Within PET-OMAD-S (machine-learned potential), WMo3 (P4/mmm) is found to have a softest optical mode frequency at q = 0 (negative if unstable) of 132.4 1/cm, a mean linear expansion coefficient α at 300 K of 5.382 ppm/°C, a linear thermal expansion coefficient perpendicular to the c axis at 300 K of 5.351 ppm/°C, a c-axis coefficient of thermal expansion (CTE) at 300 K of 5.445 ppm/°C, a Grüneisen coefficient at a temperature of 300 K of 1.727 and a Cp (300 K) of 94.20 J/(mol K). B1 KH was studied in DFT-PBEsol (remark: doubtful), where its mean linear expansion coefficient α at 300 K equals 36.35 ppm/°C, its Grüneisen coefficient at a temperature of 300 K equals 1.136, its Cp (300 K) equals 39.18 J/(mol K) and its standard entropy at 298.15 K equals 50.46 J/(mol K). Experimentally, it has a linear thermal expansion coefficient of 36 10⁻⁶/K (300 to 673 K) and a heat capacity of 37.91 J/(mol K). Within PET-OMat, harmonic, at constant volume, on a structure that the potential relaxed and DFT didn't, LiVH4 (P4/mmm) (element: H) is found to have a constant-volume heat capacity CV at 298 K (MLIP, harmonic approximation) of 61.8 J/(mol K). Within PBEsol, quasi-harmonic to first order, at constant pressure, with the electrons' part, if any, Hf2SnC MAX phase is found to have an isobaric heat capacity Cp at 300 K (PBEsol) of 87.6 J/(mol K). Ba2CuO2Br (R-3m) was studied in DFT-PBEsol, where its softest optical mode frequency at q = 0 (negative if unstable) equals 43.61 1/cm, its mean linear expansion coefficient α at 300 K equals 11.55 ppm/°C, its Grüneisen coefficient at a temperature of 300 K equals 1.087, its Cp (300 K) equals 136.14 J/(mol K) and its standard entropy at 298.15 K equals 216.48 J/(mol K). Within DFT-PBEsol, WC-type MoC (at 5 GPa) is found to have a softest optical mode frequency at q = 0 (negative if unstable) of 563.3 1/cm, a mean linear expansion coefficient α at 300 K of 3.472 ppm/°C, a linear thermal expansion coefficient perpendicular to the c axis at 300 K of 3.610 ppm/°C, a c-axis coefficient of thermal expansion (CTE) at 300 K of 3.195 ppm/°C, a Grüneisen coefficient at a temperature of 300 K of 1.443 and a Cp (300 K) of 34.34 J/(mol K). As measured, MoC (hexagonal) at ambient pressure has a linear thermal expansion coefficient of 5.76 10⁻⁶/K. As measured, MoC (phase not stated) at ambient pressure has a linear thermal expansion coefficient of 5.67 10⁻⁶/K (298 to 1273 K) and a heat capacity of 8.99 cal/(mol K) (298 K). NaBa3Nd2Zn12 (Imm2) was studied in a learned potential, harmonic, on a structure that the potential relaxed and DFT didn't, where its upper-to-lower edge frequency ratio of the lowest phonon band gap (machine-learning potential, 1 if no gap) equals 1, its zero-point vibrational energy (ZPVE) from a machine-learning interatomic potential equals 19.4 meV atom⁻¹ and its S_vib (298 K, MLIP) equals 799 J/(mol K). LaTe (Fm-3m) was studied in PET-OMat, quasi-harmonic to first order, at constant pressure, on a structure that the potential relaxed and DFT didn't, where its constant-pressure heat capacity at 300 K from a machine-learning potential equals 49.8 J/(mol K). Co2NiBe3 (P-3m1) was studied in r2SCAN, harmonic, at constant volume, where its molar heat capacity at constant volume at 298 K (harmonic, r²SCAN) equals 113.4 J/(mol K). Li2WO4 (P212121) was studied in a learned potential, harmonic, at constant volume, on a structure that the potential relaxed and DFT didn't, where its constant-volume heat capacity CV at 298 K (MLIP, harmonic approximation) equals 125.3 J/(mol K). Within PET-OMat, harmonic, at constant volume, on a structure that the potential relaxed and DFT didn't, MnCo2B (Pnma) is found to have a constant-volume heat capacity CV at 298 K (MLIP, harmonic approximation) of 83.6 J/(mol K). Within PBEsol, harmonic, BaAgO2Cl (Fmmm) is found to have a ratio of upper to lower edge frequency of the lowest phonon band gap (PBEsol, 1 if no gap) of 1.41, an E_ZPE from PBEsol phonons of 45.2 meV atom⁻¹ and a phonon entropy at 298 K calculated with the PBEsol functional of 153.0 J/(mol K).